Simulation summary

At the r2SCAN meta-GGA level, ZrNiRhPt (Pmmm) shows a partial DOS of Zr 4d states at E_F per eV and Zr atom of 0.14, a partial DOS of Ni 3d states at E_F per eV and Ni atom of 0.78, a partial DOS of Rh 4d states at E_F per eV and Rh atom of 0.50 and a partial DOS of Pt 5d states at E_F per eV and Pt atom of 0.29. At the r2SCAN+rVV10 level, Cs1 Mg1 Se3 Y1 (P21/m) shows an average Bader charge of Cs of 0.81 e, an average Bader charge of Y of 1.96 e, an average Bader charge of Mg of 1.63 e and an average Bader charge of Se of -1.47 e.